DFT results

MgCr$_{2}$Te$_{4}$ [Fd$\bar{3}$m] was studied in r2SCAN+rVV10, where its energy above the ground-state hull equals 16 meV/atom, its atomisation energy per atom equals 3.36 eV per atom, its density ρ equals 5.48 g/cm^3 and its formation energy with SOC equals -0.594 eV per atom.

Within r2SCAN+rVV10, C20H34N2NiO10 [P-1] is found to have an energy above the ground-state hull of 156 meV/atom, an atomisation energy per atom of 4.53 eV per atom and a density ρ of 1.66 g/cm^3.

Within r2SCAN+rVV10, NaScAt$_{4}$ [P2/m] is found to have an energy above the ground-state hull of 27 meV/atom, a density ρ of 6.39 g/cm^3 and a formation energy with SOC of -1.032 eV per atom.

K$_{3}$CrPu$_{2}$Se$_{6}$ [C2/m] was studied in r2SCAN+rVV10, where its energy above the ground-state hull equals 49 meV/atom, its atomisation energy per atom equals 4.06 eV per atom and its density ρ equals 5.62 g/cm^3.

Within r2SCAN meta-GGA, La$_{2}$Cd$_{2}$SbPO$_{2}$ [P4mm] is found to have an energy above the ground-state hull of 14 meV/atom, an atomisation energy per atom of 4.64 eV per atom, a density ρ of 6.63 g/cm^3 and a formation energy with SOC of -1.944 eV per atom.

Within r2SCAN meta-GGA, Cs₂NaAsO₄ [P2₁/m, #11] is found to have an energy above the ground-state hull of 0.0 meV/atom, an atomisation energy per atom of 3.97 eV per atom and a density ρ of 4.60 g/cm^3.

Cs$_{2}$NaCaCl$_{5}$ [Cmc2$_{1}$] was studied in r2SCAN+rVV10, where its energy above the ground-state hull equals 61 meV/atom, its atomisation energy per atom equals 3.71 eV per atom and its density ρ equals 2.97 g/cm^3.

rubidium metatitanate (Rb$_{2}$TiO$_{3}$) [Cmce] was studied in r2SCAN meta-GGA, where its energy above the ground-state hull equals 6 meV/atom, its atomisation energy per atom equals 5.07 eV per atom and its density ρ equals 3.71 g/cm^3.

C$_{6}$Cl$_{10}$ [P2$_{1}$/c] was studied in r2SCAN+rVV10, where its energy above the ground-state hull equals 161 meV/atom, its atomisation energy per atom equals 3.80 eV per atom and its density ρ equals 2.21 g/cm^3.

Within r2SCAN+rVV10, SrCaCdBiAs [Cmc2$_{1}$] is found to have an energy above the ground-state hull of 0.0 meV/atom, an atomisation energy per atom of 3.23 eV per atom, a density ρ of 5.95 g/cm^3 and a formation energy with SOC of -1.003 eV per atom.

C$_{30}$H$_{18}$N$_{4}$O$_{6}$ [P1] was studied in r2SCAN+rVV10, where its energy above the ground-state hull equals 361 meV/atom, its atomisation energy per atom equals 5.38 eV per atom and its density ρ equals 1.52 g/cm^3.

chromium sulfur bromide (CrSBr) [Pmmn] was studied in r2SCAN+rVV10, where its energy above the ground-state hull equals 0.0 meV/atom, its atomisation energy per atom equals 3.84 eV per atom and its density ρ equals 4.09 g/cm^3. In the lab, it shows a density of 4.148 g/cm³ (single crystal, 100 K, single-crystal XRD).

Within r2SCAN+rVV10, SrZrBr$_{6}$ [C2/m] is found to have an energy above the ground-state hull of 41 meV/atom, an atomisation energy per atom of 3.96 eV per atom and a density ρ of 4.04 g/cm^3.

C$_{12}$H$_{12}$Ag$_{2}$N$_{8}$Zn [P$\bar{4}$2$_{1}$c] was studied in r2SCAN+rVV10, where its energy above the ground-state hull equals 181 meV/atom, its atomisation energy per atom equals 4.79 eV per atom and its density ρ equals 2.40 g/cm^3.

Within r2SCAN meta-GGA, SrAgP$_{2}$O$_{7}$ [P2$_{1}$/c] is found to have an energy above the ground-state hull of 0.0 meV/atom, an atomisation energy per atom of 5.16 eV per atom and a density ρ of 4.18 g/cm^3.

WBr2Cl2 [C2/m] was studied in r2SCAN+U+rVV10, where its energy above the ground-state hull equals 23 meV/atom and its density ρ equals 5.12 g/cm^3.

Within r2SCAN meta-GGA, CuPdF6 [P-1] is found to have an energy above the ground-state hull of 0.0 meV/atom, an atomisation energy per atom of 3.27 eV per atom and a density ρ of 4.95 g/cm^3.

CeBeSc$_{2}$N$_{4}$ [Cmcm] was studied in r2SCAN meta-GGA, where its energy above the ground-state hull equals 31 meV/atom, its atomisation energy per atom equals 6.15 eV per atom and its density ρ equals 5.43 g/cm^3.

Nd$_{4}$FeOS$_{6}$ [P6$_{3}$mc] was studied in r2SCAN meta-GGA (remark: 4f levels left out), where its energy above the ground-state hull equals 37 meV/atom, its density ρ equals 5.50 g/cm^3 and its net magnetic moment excluding 4f moments equals 4 μB per formula unit.

Na2TbWO4(PO4) [Ibca] was studied in r2SCAN meta-GGA (remark: 4f levels left out), where its energy above the ground-state hull equals 25 meV/atom, its density ρ equals 4.82 g/cm^3 and its formation energy with SOC equals -2.754 eV per atom.

UOAt [P4/nmm] was studied in r2SCAN+rVV10, where its energy above the ground-state hull equals 0.0 meV/atom, its density ρ equals 9.76 g/cm^3 and its formation energy with SOC equals -2.251 eV per atom.

Ba5Sn2P6 [Pbam] was studied in r2SCAN+rVV10, where its energy above the ground-state hull equals 8 meV/atom, its atomisation energy per atom equals 4.08 eV per atom, its density ρ equals 4.67 g/cm^3 and its formation energy with SOC equals -1.050 eV per atom.

Mn$_{4}$Ta$_{2}$O$_{9}$ [Cc] was studied in r2SCAN+U, where its energy above the ground-state hull equals 15 meV/atom, its density ρ equals 6.89 g/cm^3 and its formation energy with SOC equals -2.602 eV per atom. Experiment gives Mn4Ta2O9 (hexagonal, Mn4Nb2O9 type, P-3c1) a density of 6.81 g/cm³ (X-ray density).

Within r2SCAN+rVV10, C$_{10}$H$_{6}$Cl$_{4}$O$_{2}$P$_{2}$ [P2$_{1}$] is found to have an energy above the ground-state hull of 146 meV/atom, an atomisation energy per atom of 4.94 eV per atom and a density ρ of 1.83 g/cm^3.